Calculated properties

Crystal & Symmetry & Case & Functional & Result \\
\hline
Al$_{11}$RuCa & C2/m, no. 12 & - & r²SCAN & energy above hull (E$_{hull}$) 41 meV per atom; E$_{coh}$ per atom 3.93 eV atom⁻¹; electronic density of states at the Fermi level N(E$_{F}$) 0.38 per eV per atom; unenhanced Sommerfeld coefficient γ 11.7 mJ/(mol K²); ρ 3.33 g/cm3 \\
HfTiNbN3 & I4mm & at 1.5 GPa & PBEsol+DMFT & Sommerfeld coefficient 5.304 mJ/(mol K²) \\